First-principles data

Au₂Mg₅Ca in Immm, No. 71
functional: r2SCAN
elastic constant (C11): 53.8 GPa
elastic constant (C12): 38.3 GPa
elastic constant (C13): 45.6 GPa
elastic constant (C22): 97.7 GPa
elastic constant (C23): 30.9 GPa
elastic constant (C33): 74.6 GPa

Y3NiSi3 in C2/m
functional: r2SCAN
elastic constant (C44): 78.8 GPa
elastic constant (C55): 56.7 GPa
elastic constant (C66): 71.6 GPa

manganese(II) hexafluoroarsenate in P1̄, No. 2
functional: r²SCAN+U+rVV10
elastic constant (C44): 18.1 GPa
elastic constant (C55): 17.8 GPa
elastic constant (C66): 13.2 GPa
elastic constant (C14): -4.8 GPa
elastic constant (C15): -1.4 GPa
elastic constant (C16): -1.6 GPa

HfY₂CaAs₄ in P2/m, No. 10
functional: r2SCAN
elastic constant (C11): 157 GPa
elastic constant (C12): 39.8 GPa
elastic constant (C13): 52.6 GPa
elastic constant (C22): 152 GPa
elastic constant (C23): 52.2 GPa
elastic constant (C33): 140 GPa

NaSb₅O₈ in P1̄, No. 2
functional: r2SCAN
elastic constant (C11): 56.0 GPa
elastic constant (C12): 12.6 GPa
elastic constant (C13): 11.0 GPa
elastic constant (C22): 54.2 GPa
elastic constant (C23): 23.4 GPa
elastic constant (C33): 47.8 GPa

Y4AuTe2S in P2/m
functional: r²SCAN+rVV10
elastic constant (C44): 46.0 GPa
elastic constant (C55): 49.6 GPa
elastic constant (C66): 39.2 GPa
elastic constant (C15): -19.7 GPa
elastic constant (C25): 24.2 GPa
elastic constant (C35): 1.6 GPa

In₂BiS₄ in P4/nnc, No. 126
functional: r²SCAN+rVV10
elastic constant (C11): 49.2 GPa
elastic constant (C12): -0.5 GPa
elastic constant (C13): 8.0 GPa
elastic constant (C33): 89.3 GPa
elastic constant (C44): 9.3 GPa
elastic constant (C66): 10.1 GPa

Bi₅Ca₈P in I4̄, No. 82
functional: r²SCAN+rVV10
elastic constant (C11): 79.4 GPa
elastic constant (C12): 18.0 GPa
elastic constant (C13): 23.8 GPa
elastic constant (C33): 68.6 GPa
elastic constant (C44): 10.6 GPa
elastic constant (C66): 18.7 GPa

rocksalt calcium selenide
functional: r²SCAN+rVV10
elastic constant (C11): 123 GPa
elastic constant (C12): 19.2 GPa
elastic constant (C44): 29.8 GPa

C12H12N2O4 in P-1
functional: r²SCAN+rVV10
elastic constant (C24): 5.6 GPa
elastic constant (C25): 1.7 GPa
elastic constant (C26): 5.4 GPa
elastic constant (C34): 17.6 GPa
elastic constant (C35): 23.7 GPa
elastic constant (C36): 8.2 GPa

InAu₃Mg₄Sr₂ in P4̄m2, No. 115
functional: r2SCAN
elastic constant (C11): 63.4 GPa
elastic constant (C12): 35.6 GPa
elastic constant (C13): 47.0 GPa
elastic constant (C33): 71.9 GPa
elastic constant (C44): 9.3 GPa
elastic constant (C66): 15.1 GPa

CdPrCsTe₃ in Cmcm, No. 63
functional: r²SCAN+rVV10
elastic constant (C11): 47.6 GPa
elastic constant (C12): 12.9 GPa
elastic constant (C13): 9.4 GPa
elastic constant (C22): 24.1 GPa
elastic constant (C23): 9.1 GPa
elastic constant (C33): 59.1 GPa